First-principles data

Within hybrid DFT (HSE06), monoclinic C<sub>7</sub>H<sub>12</sub>AlBCl<sub>6</sub>N<sub>2</sub> (P2<sub>1</sub>, no. 4) is found to have a calculated bandgap of 3.89 eV.